Simulation summary

crystal & space group & system & functional & result \\
\hline
Ta1 Ti2 Zn1 & P4/mmm & - & DFT-r2SCAN & heat of formation -0.07 eV/atom \\
V3W2Ru & P4/mmm & - & DFT-r2SCAN & ⟨q$_{Bader}$⟩(V) 0.87 e; ⟨q$_{Bader}$⟩(W) -0.71 e; ⟨q$_{Bader}$⟩(Ru) -1.17 e \\
AuBiAs2 & C2/m & - & DFT-r2SCAN & density of states at the Fermi energy 0.30 per eV per atom \\
Ti5Ga2C3 & R-3m & (01-12) surface & DFT-r2SCAN & γ$_{surf}$ 2.05 J/m2 \\
As2 O9 Pb2 V1 & P2$_{1}$/c & - & r2SCAN+U & magnetization M 0.07 μB per atom \\
La5 Mo4 O16 & P1 & - & r2SCAN+U & Pugh's ratio B/G 2.35; compressional wave velocity 5.73 km/s; shear-wave speed c$_{s}$ 2.99 km/s; average elastic wave velocity v$_{m}$ 3.34 km/s; Debye temperature (Θ$_{D}$) 419 K; minimum lattice contribution to the thermal conductivity 1.2 W/(m K) \\
Ag2 Be1 Sn1 Te4 & I-42m & - & r2SCAN+rVV10 & average on-site IFC (Ag) 58 N/m; average on-site IFC (Be) 82 N/m; average on-site IFC (Sn) 134 N/m; average on-site IFC (Te) 110 N/m \\
Ba2Sr2Ga2TiTeO12 & R-3m & - & DFT-r2SCAN & shear modulus of elasticity 66 GPa; Young's modulus 173 GPa \\
As3 Mg1 Ni6 P1 & P-6m2 & - & DFT-r2SCAN & elastic constant C$_{11}$ 230 GPa; elastic constant C$_{12}$ 142 GPa; elastic constant C$_{13}$ 118 GPa; elastic constant C$_{33}$ 229 GPa; elastic constant C$_{44}$ 36.8 GPa \\
Ag4GaAl2 & P3m1 & - & DFT-r2SCAN & C$_{abs}$/V of a small sphere in water (400–700 nm) 9.9 μm²/μm³; C$_{abs}$/V of a small sphere in water (700–1350 nm) 3.0 μm²/μm³ \\
half-Heusler GdPdBi & - & - & r2SCAN+rVV10 & rate of change of the band gap with pressure 1.0 meV/GPa; calculated slope of E$_{g}$ versus the natural logarithm of volume -0.09 eV; calculated hydrostatic deformation potential of the lowest direct gap (dE/d ln V) -6.31 eV; log-log slope of magnetic moment versus volume 0.03; modulus of hydrostatic compression 88.5 GPa \\
As1 Ni1 Pu1 & P6$_{3}$/mmc & - & DFT-r2SCAN & size of the As NMR quadrupolar coupling C$_{Q}$ 28.0 MHz; frequency of the uppermost As NQR line 14.0 MHz \\
Re1 Ti2 V9 & Cmmm & under biaxial strain of +1% in the (010) plane & DFT-r2SCAN & D(E) averaged from about 0.4 eV below to about 0.4 eV above E$_{F}$ 1.425 states/eV per atom; elastic strain energy 1.971 meV atom⁻¹; mean biaxial stress (tension positive) 1.914 GPa \\
Co2 Fe1 N1 Ni1 & P4/mmm & - & DFT-r2SCAN & shear modulus of elasticity 106 GPa; Young's modulus 273 GPa; Poisson ratio 0.29; calculated density 7.93 g/cm^3; modulus of hydrostatic compression 215 GPa; universal anisotropic index 0.53 \\
SrBPO5 & P3121 & - & DFT-r2SCAN & elastic constant C$_{11}$ 178 GPa; elastic constant C$_{12}$ 64.8 GPa; elastic constant C$_{13}$ 40.4 GPa; elastic constant C$_{33}$ 240 GPa; elastic constant C$_{44}$ 50.3 GPa; elastic constant C$_{14}$ 0.5 GPa \\
Ga1 Na1 Se4 Zn2 & I-42m & - & r2SCAN+rVV10 & Ga–Se nearest-neighbor distance 2.40 Å; Zn–Se nearest-neighbor distance 2.48 Å; Na–Se nearest-neighbor distance 2.72 Å \\